DFT results

Crystal & Symmetry & Method & Result \\
\hline
In$_2$ScBN$_4$ & R3m & PBEsol & unit cell volume (hexagonal axes) 307.6 Å³; number of formula units Z 3 \\
PdAlSn & F$\bar{4}$3m & r2SCAN & cell volume 234.3 Å³; number of atoms in the cell 12 \\